{"compound": "ScTiNi4Al2", "space_group": "P4/mmm", "method": "PET-OMat-S (machine-learned potential)", "unit cell volume [Å³]": 106.4, "number of formula units Z": 1, "volume per atom [Å³]": 13.29}
{"compound": "La6Zn4AlSn", "space_group": "I4/mmm", "method": "DFT-PBEsol", "cell volume V (24 atoms) [Å³]": 624.5, "volume per atom [Å³]": 26.02}
{"compound": "C4H12O14P2Zn", "space_group": "P-1", "method": "r2SCAN+rVV10", "volume of the conventional unit cell (Z = 1) [Å³]": 301.6, "volume per atom [Å³]": 9.140}
{"compound": "Sr2TiPbO6", "space_group": "Fm-3m", "method": "SevenNet-0 (machine-learned potential)", "conventional cell volume (40 atoms) [Å³]": 552.8}
{"compound": "Ca2HgNSb", "space_group": "P4/mmm", "method": "DFT-PBEsol", "unit cell volume (Z = 1) [Å³]": 105.8}
{"compound": "SrCaCoAlO5", "space_group": "P212121", "method": "DFT (r2SCAN)", "conventional cell volume (36 atoms) [Å³]": 449.3, "volume per atom [Å³]": 12.48}
{"compound": "Mg3SiS4Br2", "space_group": "I41/amd", "method": "DFT (r2SCAN)", "unit cell volume (80 atoms) [Å³]": 1670}
{"compound": "RbLiZn2O3", "space_group": "P42/mnm", "method": "DFT (r2SCAN)", "cell volume V (Z = 4) [Å³]": 363.2}
{"compound": "zirconium silicon telluride", "space_group": "P4/nmm", "method": "r2SCAN+rVV10", "remark": "doubtful: it relaxed to a cell whose proportions differ from the given one's by over 8%", "volume of the conventional unit cell [Å³]": 136.2, "number of atoms in the cell": 6}
{"compound": "FeNi2Pt", "space_group": "Pmmm", "method": "DFT-PBE", "unit cell volume [Å³]": 49.88, "number of formula units Z": 1, "volume per atom [Å³]": 12.47}
{"compound": "CdAlAsSe", "space_group": "R3m", "method": "DFT-PBEsol", "unit cell volume (hexagonal axes, 12 atoms) [Å³]": 301.0, "volume per atom [Å³]": 25.09}
{"compound": "MoW", "space_group": "P3m1", "method": "PET-OMAD-S (machine-learned potential)", "conventional cell volume [Å³]": 95.75, "number of formula units Z": 3, "volume per atom [Å³]": 15.96}
{"compound": "TiPt2Cd", "space_group": "Pmmn", "method": "DFT (r2SCAN)", "conventional cell volume [Å³]": 128.5, "number of atoms in the cell": 8}
{"compound": "ScWF6", "space_group": "R-3", "method": "r2SCAN+U", "conventional cell volume (hexagonal axes) [Å³]": 360.2, "number of atoms in the cell": 24}
{"compound": "FeCuGe", "space_group": "Pbcm", "method": "DFT (r2SCAN)", "conventional cell volume (Z = 4) [Å³]": 156.0}
{"compound": "NaCaTlSn", "space_group": "F-43m", "method": "hybrid DFT (HSE06)", "conventional cell volume (Z = 4) [Å³]": 450.1}
{"compound": "W2Co", "space_group": "I4/mcm", "method": "DFT-PBEsol", "cell volume V [Å³]": 165.5, "number of atoms in the cell": 12}
{"compound": "Li2HfN2", "space_group": "P-3m1", "method": "DFT (r2SCAN)", "unit cell volume (Z = 1) [Å³]": 49.45}
{"compound": "MgCd2ZnS2O2", "space_group": "Amm2", "method": "r2SCAN+rVV10", "unit-cell volume (16 atoms) [Å³]": 299.6}
{"compound": "NaLiNb2S4", "space_group": "P-3m1", "method": "optB88-vdW", "unit cell volume [Å³]": 136.6, "number of formula units Z": 1}
{"compound": "Ta2CoB2", "space_group": "Immm", "method": "DFT-PBE", "unit cell volume (10 atoms) [Å³]": 110.8}
{"compound": "In2Al2As3Sb", "space_group": "Amm2", "method": "DFT (r2SCAN)", "conventional cell volume [Å³]": 433.8, "number of formula units Z": 2}
{"compound": "RbTlSc2Te4", "space_group": "P-6m2", "method": "DFT-PBEsol", "volume of the conventional unit cell [Å³]": 250.4, "number of atoms in the cell": 8}
{"compound": "Hf2MnFe3", "space_group": "P63/mmc", "method": "DFT (r2SCAN)", "volume of the unit cell (Z = 2) [Å³]": 175.9}
{"compound": "RbTmW2O8", "space_group": "C2/c", "method": "hybrid DFT (HSE06)", "conventional cell volume [Å³]": 632.6, "number of atoms in the cell": 48}
{"compound": "Ag2HgSiSe2Te2", "space_group": "Fmm2", "method": "DFT (r2SCAN)", "conventional cell volume [Å³]": 922.1, "number of atoms in the cell": 32, "volume per atom [Å³]": 28.81}
{"compound": "Sr3Fe2IrO9", "space_group": "C2/m", "method": "r2SCAN+U", "volume of the unit cell [Å³]": 731.4, "number of formula units Z": 4}
{"compound": "NaLi2Sc3N3Cl3", "space_group": "Cm", "method": "DFT (r2SCAN)", "unit cell volume [Å³]": 358.7, "number of atoms in the cell": 24}
{"compound": "CaMg2Rh", "space_group": "Pnma", "method": "DFT (r2SCAN)", "cell volume V [Å³]": 348.9, "number of formula units Z": 4}
{"compound": "Cu2In2SSe3", "space_group": "C2", "method": "DFT (r2SCAN)", "cell volume V [Å³]": 378.8, "number of atoms in the cell": 16}
{"compound": "Ba2Zn3", "space_group": "Cmce", "method": "DFT (r2SCAN)", "unit cell volume [Å³]": 563.2, "number of formula units Z": 4, "volume per atom [Å³]": 28.16}
{"compound": "Na4CuAuAs2", "space_group": "C2/m", "method": "DFT (r2SCAN)", "volume of the unit cell [Å³]": 342.6, "number of formula units Z": 2, "volume per atom [Å³]": 21.41}